DFT-r2SCAN run on YbCuGa3(112) (C2/m, No. 12), outermost layer Cu, subsurface Ga finished: electron work function = 4.06 eV
DFT-r2SCAN run on Sc4AsS3(101) (I4/mmm, No. 139), outermost layer ScS, subsurface ScAs finished: electron work function = 2.90 eV
r2SCAN+rVV10 run on Pd3AgBi (P21/m), (20-1) surface finished: electron work function = 4.65 eV
DFT-PBEsol run on Zr3Ti2Si3 (P63/mcm), (0001) surface finished: electron work function = 3.47 eV